Computed values

* Sr2IrSn2 (C2/m): r2SCAN unit cell volume 572.4 Å³, number of atoms in the cell 20
* rhombohedral ZnCdSSe (No. 160): r2SCAN cell volume V (hexagonal axes) 287.9 Å³, number of formula units Z 3
* rhombohedral CuMgPCl (No. 160): PBE+D3(BJ) unit-cell volume (hexagonal axes) 226.1 Å³, number of atoms in the cell 12
* rhombohedral La4O5Cl2 (No. 166): r²SCAN+D4 unit-cell volume (hexagonal axes) 649.8 Å³, number of formula units Z 3
* rhombohedral MgBa4Se5 (No. 166): PET-OMAD-S+D3(BJ) (machine-learned potential) unit cell volume (hexagonal axes, 30 atoms) 918.2 Å³
* tetragonal NiV5Ge2 (No. 140): r2SCAN volume of the unit cell (Z = 4) 427.5 Å³
* cubic Pb (elemental lead) (No. 229): r2SCAN unit cell volume 62.39 Å³, number of atoms in the cell 2
* monoclinic HfSbTe (No. 12): r2SCAN unit cell volume (Z = 4) 301.7 Å³
* tetragonal Ti2Ta2PN3 (No. 139): LDA conventional cell volume 176.4 Å³, number of formula units Z 2
* trigonal AlIn2NAs2 (No. 156): PBEsol cell volume (6 atoms) 131.0 Å³, volume per atom 21.83 Å³
* ilmenite-type magnesium metagermanate: r2SCAN cell volume V (hexagonal axes, 30 atoms) 291.0 Å³, volume per atom 9.700 Å³
* rock-salt caesium fluoride: PBEsol unit cell volume (8 atoms) 210.5 Å³
* CrGaF6 (R-3): PBEsol unit cell volume (hexagonal axes) 281.4 Å³, number of atoms in the cell 24
* 1T-TiTe2 (P-3m1): vdW-DF3-opt2 unit cell volume (Z = 1) 78.87 Å³
* MgY3N (Pm-3m): PBEsol unit cell volume 112.2 Å³, number of formula units Z 1, volume per atom 22.44 Å³
* orthorhombic Zr3HfS8 (No. 38): MACE-MPA-0+D3(BJ) (machine-learned potential) volume of the unit cell 485.8 Å³, number of atoms in the cell 24
* hexagonal Mo3WN4 (No. 186): r2SCAN conventional cell volume 160.9 Å³, number of formula units Z 2
* rhombohedral Cd3PbTe4 (No. 160): PET-MAD-S 1.6 (machine-learned potential) unit cell volume (hexagonal axes, Z = 3) 909.8 Å³
* rock-salt tantalum(IV) carbide: vdW-DF-cx conventional cell volume 88.39 Å³, number of formula units Z 4
* CuInSTe (I212121): r2SCAN unit cell volume (16 atoms) 408.5 Å³, volume per atom 25.53 Å³
* monoclinic Ag3As11 (No. 8): HSE06 conventional cell volume 706.9 Å³, number of formula units Z 2
* hexagonal cadmium monosulfide: rSCAN volume of the unit cell 101.7 Å³, number of formula units Z 2
* rhombohedral Hf7N (No. 148): r2SCAN conventional cell volume (hexagonal axes, 24 atoms) 479.8 Å³
* tetragonal TiRb2ClBr5 (No. 107): r2SCAN conventional cell volume (Z = 2) 574.6 Å³, volume per atom 31.92 Å³